| compound | space group | functional | result |
|---|---|---|---|
| magnesium aluminium oxide | R3m, No. 160 | PBEsol | cell volume V (hexagonal axes) 397.0 Å³; number of formula units Z 6 |
| Ag2PdBr4 | C2/m | r2SCAN+rVV10 | cell volume V (Z = 2) 360.1 Å³ |
| Cr₃RhN | Pm3̄m, No. 221 | PBEsol | cell volume V (5 atoms) 53.95 Å³ |
| thallium monochloride | P6₃/mmc, No. 194 | r2SCAN+rVV10 | cell volume V (Z = 2) 158.7 Å³; volume per atom 39.67 Å³ |
| HgCdOSe | P3m1, No. 156 | PBEsol | cell volume V (4 atoms) 88.03 Å³; volume per atom 22.01 Å³ |
| YFeSi | Pnma, No. 62 | PBEsol | cell volume V 192.5 Å³; number of atoms in the cell 12; volume per atom 16.04 Å³ |
| Ir4Ni5 | I4/mmm | PBEsol | cell volume V 218.4 Å³; number of atoms in the cell 18 |
| Y4CoSi2 | C2/m | r2SCAN | cell volume V (28 atoms) 654.6 Å³ |